{"formula": "Ca2NiSi", "sg": "Amm2", "xc": "r²SCAN", "real part ε_1 of the complex permittivity for 633 nm light": 0.53, "ε″(633 nm)": 12}
{"formula": "Al2ScGe", "sg": "P4/mmm", "xc": "r²SCAN", "real part ε_1 of the complex permittivity for 633 nm light": -10, "ε″(633 nm)": 25}
{"formula": "Al3Au8Ca3", "sg": "C2/m", "xc": "r²SCAN", "real part ε_1 of the complex permittivity for 633 nm light": -13, "ε″(633 nm)": 15}
{"formula": "Au2ThSi2", "sg": "I4/mmm", "xc": "r²SCAN", "real part ε_1 of the complex permittivity for 633 nm light": 7.1, "ε″(633 nm)": 23}
{"formula": "Rh3SnB", "sg": "R-3m", "xc": "r²SCAN", "real part ε_1 of the complex permittivity for 633 nm light": 3.3, "ε″(633 nm)": 33}
{"formula": "Rh2Ge", "sg": "Fm-3m", "xc": "r²SCAN", "real part ε_1 of the complex permittivity for 633 nm light": -7.3, "ε″(633 nm)": 9.9}
{"formula": "Zn2Co2Mn", "sg": "R-3m", "xc": "r²SCAN", "real part ε_1 of the complex permittivity for 633 nm light": 2.6, "ε″(633 nm)": 16}
{"formula": "AuCuO2", "sg": "C2/m", "xc": "r²SCAN", "real part ε_1 of the complex permittivity for 633 nm light": -0.32, "ε″(633 nm)": 8.6}
{"formula": "GaZn6Au10", "sg": "P-31m", "xc": "r²SCAN", "real part ε_1 of the complex permittivity for 633 nm light": -17, "ε″(633 nm)": 15}
{"formula": "Ti5HfC3", "sg": "C2/m", "xc": "r²SCAN", "real part ε_1 of the complex permittivity for 633 nm light": 5.3, "ε″(633 nm)": 13}
{"formula": "HfMgSc2N", "sg": "P4/mmm", "xc": "r²SCAN", "real part ε_1 of the complex permittivity for 633 nm light": 3.0, "ε″(633 nm)": 17}
{"formula": "PdNi2MnN", "sg": "P4/mmm", "xc": "r²SCAN", "real part ε_1 of the complex permittivity for 633 nm light": -2.7, "ε″(633 nm)": 16}
{"formula": "Pd2SbTe", "sg": "P-6m2", "xc": "r²SCAN", "real part ε_1 of the complex permittivity for 633 nm light": -13, "ε″(633 nm)": 15}
{"formula": "Rh3Sc4Ge", "sg": "Pmmm", "xc": "r²SCAN", "real part ε_1 of the complex permittivity for 633 nm light": -4.0, "ε″(633 nm)": 10}
{"formula": "La2Mn3Cu9P7", "sg": "P-6", "xc": "r²SCAN", "real part ε_1 of the complex permittivity for 633 nm light": 13, "ε″(633 nm)": 22}
{"formula": "Cu2IrY6", "sg": "Immm", "xc": "r²SCAN", "real part ε_1 of the complex permittivity for 633 nm light": -1.6, "ε″(633 nm)": 22}